Calculated properties

ZnCu2Ge2 [I41/amd]
functional: r2SCAN meta-GGA
conventional cell volume (Z = 4): 313.2 Å³

cristobalite-type BAsO4
functional: optB86b-vdW
conventional cell volume (Z = 2): 137.4 Å³
volume per atom: 11.45 Å³